{"compound": "trigonal Bi2Na2K3Cs", "space_group": "#156", "method": "r2SCAN+rVV10 shifted to the HSE06 gap", "computed E_onset − E_g [eV]": 0.22, "energy at which direct absorption first reaches 10 per micrometre [eV]": 1.78, "linear absorption coefficient (direct transitions, 589 nm) [per μm]": 34, "ideal PCE at 0.5 μm absorber thickness (direct transitions only) [%]": 10.5}
{"compound": "monoclinic Sc5RbTe8", "space_group": "#12", "method": "r2SCAN+rVV10 shifted to the HSE06 gap", "computed E_onset − E_g [eV]": 0.48, "energy at which direct absorption first reaches 10 per micrometre [eV]": 1.95, "linear absorption coefficient (direct transitions, 589 nm) [per μm]": 20, "ideal PCE at 0.5 μm absorber thickness (direct transitions only) [%]": 20.0}
{"compound": "orthorhombic EuSrGeSe4", "space_group": "#40", "method": "r2SCAN+rVV10 shifted to the HSE06 gap", "computed E_onset − E_g [eV]": 0.02, "energy at which direct absorption first reaches 10 per micrometre [eV]": 2.50, "linear absorption coefficient (direct transitions, 589 nm) [per μm]": 4.2, "ideal PCE at 0.5 μm absorber thickness (direct transitions only) [%]": 22.5}
{"compound": "monoclinic NpScK2S4", "space_group": "#10", "method": "r2SCAN+rVV10 shifted to the HSE06 gap", "computed E_onset − E_g [eV]": 0.02, "energy at which direct absorption first reaches 10 per micrometre [eV]": 2.09, "linear absorption coefficient (direct transitions, 589 nm) [per μm]": 11, "ideal PCE at 0.5 μm absorber thickness (direct transitions only) [%]": 31.6}
{"compound": "tetragonal Ag2RbSbS4", "space_group": "#121", "method": "r2SCAN+rVV10 shifted to the HSE06 gap", "computed E_onset − E_g [eV]": 1.10, "energy at which direct absorption first reaches 10 per micrometre [eV]": 2.69, "linear absorption coefficient (direct transitions, 589 nm) [per μm]": 0.00, "ideal PCE at 0.5 μm absorber thickness (direct transitions only) [%]": 6.2}
{"compound": "orthorhombic VTl2BrCl5", "space_group": "#44", "method": "r2SCAN+U+rVV10 shifted to the HSE06 gap", "computed E_onset − E_g [eV]": 0.60, "energy at which direct absorption first reaches 10 per micrometre [eV]": 2.49, "linear absorption coefficient (direct transitions, 589 nm) [per μm]": 0.40, "ideal PCE at 0.5 μm absorber thickness (direct transitions only) [%]": 13.5}
{"compound": "Cs2PbNpS4", "space_group": "P2/m", "method": "r2SCAN+rVV10 shifted to the HSE06 gap", "computed E_onset − E_g [eV]": 0.20, "energy at which direct absorption first reaches 10 per micrometre [eV]": 3.63, "linear absorption coefficient (direct transitions, 589 nm) [per μm]": 2.1, "ideal PCE at 0.5 μm absorber thickness (direct transitions only) [%]": 19.3}
{"compound": "rhombohedral Ra2AsBr", "space_group": "#166", "method": "r2SCAN+rVV10 shifted to the HSE06 gap", "computed E_onset − E_g [eV]": 0.09, "energy at which direct absorption first reaches 10 per micrometre [eV]": 2.36, "linear absorption coefficient (direct transitions, 589 nm) [per μm]": 6.8, "ideal PCE at 0.5 μm absorber thickness (direct transitions only) [%]": 24.2}
{"compound": "BaHfS3", "space_group": "Pnma", "method": "r2SCAN shifted to the HSE06 gap", "computed E_onset − E_g [eV]": 0.10, "energy at which direct absorption first reaches 10 per micrometre [eV]": 2.51, "linear absorption coefficient (direct transitions, 589 nm) [per μm]": 0.18, "ideal PCE at 0.5 μm absorber thickness (direct transitions only) [%]": 18.6}
{"compound": "monoclinic Cs4CmO4", "space_group": "#12", "method": "r2SCAN+rVV10 shifted to the HSE06 gap", "computed E_onset − E_g [eV]": 0.09, "energy at which direct absorption first reaches 10 per micrometre [eV]": 3.01, "linear absorption coefficient (direct transitions, 589 nm) [per μm]": 0.71, "ideal PCE at 0.5 μm absorber thickness (direct transitions only) [%]": 12.2}
{"compound": "monoclinic URb5Te5", "space_group": "#12", "method": "r2SCAN+rVV10 shifted to the HSE06 gap", "computed E_onset − E_g [eV]": 0.07, "energy at which direct absorption first reaches 10 per micrometre [eV]": 1.33, "linear absorption coefficient (direct transitions, 589 nm) [per μm]": 9.6, "ideal PCE at 0.5 μm absorber thickness (direct transitions only) [%]": 30.3}
{"compound": "monoclinic BiErK2Se4", "space_group": "#10", "method": "r2SCAN+rVV10 shifted to the HSE06 gap", "remark": "4f levels left out", "computed E_onset − E_g [eV]": 0.27, "energy at which direct absorption first reaches 10 per micrometre [eV]": 3.22, "linear absorption coefficient (direct transitions, 589 nm) [per μm]": 0.00, "ideal PCE at 0.5 μm absorber thickness (direct transitions only) [%]": 7.8}